Computed values

Crystal, Space group, Method, Result
MgZnSi₂As₄, Pc, PET-MAD-S 1.6 (machine-learned potential), unit cell volume (16 atoms) 360.9 Å³; volume per atom 22.56 Å³
BaPt₃, R3̄m, r2SCAN+SOC, unit cell volume (hexagonal axes) 295.6 Å³; number of formula units Z 3
VBO₃, C2/c, GGA-PBE, cell volume 358.0 Å³; number of formula units Z 8; volume per atom 8.950 Å³
rhombohedral GeSe, R3m, r²SCAN, cell volume V (hexagonal axes) 140.6 Å³; number of formula units Z 3